crystal	symmetry	case	method	remark	result
RaSrLuBiO6	Pc, monoclinic	-	r2SCAN	-	computed Eg (direct) 2.34 eV; computed band gap in the presence of spin-orbit coupling 2.12 eV
MnZn2	I4/mmm, tetragonal	-	r2SCAN	-	mean imaginary part of the interband dielectric function from 800 to 2500 nm 16
SrMgGe	Pnma, orthorhombic	temp. 300 K	r2SCAN	-	50% quantile of the κL-weighted phonon frequency distribution for a 100 nm grain size 66 1/cm; 90% quantile of the κL-weighted phonon frequency distribution for a 100 nm grain size 114 1/cm
La3MoO7	Pmn21	Mo 3d core level, reference: molybdenum, in space group 229	r2SCAN	-	core-level binding energy shift due to initial-state effects 2.30 eV
VIr3Al2	P4/mmm, tetragonal	-	r2SCAN	-	density of electronic states at εF 0.28 per eV per atom
C14H16O2Pd	C2221, orthorhombic	-	HSE06	-	computed E_gap 2.99 eV
a-As8Se92	-	-	r2SCAN+rVV10	a learned potential made the glass; this method failed its lab check; its conductivities tend to be low	Allen–Feldman thermal conductivity κAF at 300 K 0.129 W/m·K; coefficient of thermal diffusivity at 300 K 0.101 mm²/s
rocksalt ytterbium monoselenide	Fm-3m, cubic	-	r2SCAN+rVV10	-	optical dielectric constant (real part, 633 nm) 2.8; imaginary relative permittivity (2nk) at 633 nm 3.9